Computed values

DFT (PBEsol) predicts that ZnAlGaSe4 (I-4) has a volume of the conventional unit cell (Z = 2) of 329.6 Å³.
r²SCAN+rVV10 gives trigonal Nb2N (#164) a cell volume V of 40.80 Å³ and a number of atoms in the cell of 3.